DFT results

Crystal & Space group & Case & Theory & Remark & Result \\
\hline
AgCuZnSiSe4 & I-4 & - & PET-OMAD-S (machine-learned potential) & without LO-TO splitting & ω_max(Γ) 392 cm-1 \\
monolayer MoSi2N4 on an As(0001) electrode & - & - & r²SCAN+rVV10 & - & work of adhesion W_adh for rigid separation 0.262 J m-2; out-of-plane spacing between the 2D layer and the electrode 3.426 Å; contact work function 4.577 eV; change in E_vac after adding the 2D layer -0.211 eV \\
Ta2WB6 & R-3m & - & PBEsol & - & C33 415.8 GPa; C44 201.1 GPa; Hill-averaged Poisson ratio 0.258; polycrystalline P-wave velocity 6.699 km/s; S-wave velocity of the polycrystalline material 3.827 km/s; Debye temperature derived from elastic moduli 610.5 K \\
BiCoSe & No. 31 & - & r2SCAN & - & ωp 1.09 eV; root-mean-square Fermi velocity 2.30 ×10⁵ m/s; bulk resistivity × electron mean free path 101 ×10⁻¹⁶ Ω m²; minimum plasma frequency 0.82 eV; largest intraband plasma frequency 1.32 eV; electrical resistivity times electron mean free path (ρ·λ) for transport along the best axis 74.1 ×10⁻¹⁶ Ω m² \\
SrMg2Zn2Si2 & No. 166 & - & r2SCAN & - & ⟨ε2^inter⟩ (800–2500 nm) 20 \\
Y4Mg3Au10 & No. 64 & - & r2SCAN & - & N(EF) 0.43 per eV per atom \\
MgAuP & No. 156 & - & r2SCAN & metallic, and in good metals electrons carry most of the heat & bulk modulus divided by modulus of rigidity 3.91; longitudinal wave speed cL 3.80 km/s; shear-wave speed cs 1.66 km/s; average acoustic velocity 1.87 km/s; Debye characteristic temperature 205 K; lower limit of lattice thermal conductivity 0.54 W m-1 K-1 \\
hexagonal Hf5Si3(10-10)/cubic ZnSe(110) stack & - & - & r²SCAN+rVV10 & this method failed a lab check: work of separation & work of separation per unit area 2.14 J m-2 \\
ordered ZnS0.6Se0.4 & No. 160 & [0001] axis strained uniaxially by -1.5% & r²SCANh & - & calculated Eg 2.74 eV \\
MnAlO(PO4) & P21/c & - & r²SCAN+U & - & EFG Vzz (Mn) 5.43 ×10²¹ V/m²; asymmetry parameter η of the Mn EFG tensor 0.43; absolute value of the nuclear quadrupole coupling constant of manganese 43.4 MHz; highest nuclear quadrupole resonance frequency of manganese 12.6 MHz; EFG Vzz (Al) 1.54 ×10²¹ V/m²; asymmetry parameter η of the Al EFG tensor 0.45 \\
ordered In0.5Ga0.5As & No. 115 & neutral In antisite on the Ga site (In_Ga), 32-atom supercell, elemental reference states & r2SCAN & - & formation enthalpy 0.13 eV \\
RbGeI3 & P212121 & - & r²SCAN+rVV10 & - & number of 4p electrons per rubidium atom in filled states 6.0; rubidium 4p band centre (filled states only, valence band top at zero) -10.51 eV; number of 4s electrons per germanium atom in filled states 2.0; germanium 4s band centre (filled states only, valence band top at zero) -6.45 eV; number of 4p electrons per germanium atom in filled states 1.9; number of 5p electrons per iodine atom in filled states 5.3 \\